formula & symmetry & functional & wire-grid polarizer extinction ratio at 193 nm [dB] & WGP transmission T (λ = 193 nm) [%] \\
\hline
Ba$_{3}$Ta$_{2}$Nb$_{4}$Si$_{4}$O$_{26}$ & Cm & Meep, on r2SCAN with the gap of HSE06 & 37.0 & 29 \\